First-principles data

Task: estimate the DFT-r2SCAN result for W7C3 (P63).
Answer: incompressibility 349 GPa

Task: estimate the r²SCAN+rVV10 with HSE06 band edges result for Fm-3m scandium monosulfide (100) on Fm-3m magnesium sulfide (100) (remark: this method failed a lab check: a barrier's change between two metals on one substrate).
Answer: Φ_Bn 0.488 eV and Φ_Bp 3.35 eV

Q: What does DFT-r2SCAN give for Sr7H12Br2 (P-6) (remark: signs depend on the cell's orientation)?
A: The d11 coefficient is 1.9 pC/N and the d22 coefficient is 1.4 pC/N.

Task: estimate the r²SCAN+rVV10 result for P4/nmm HfSiS(001) on Cmcm BaCu4S3(021) (remark: this method failed a lab check: work of separation).
Answer: work of separation W_sep 0.643 J/m²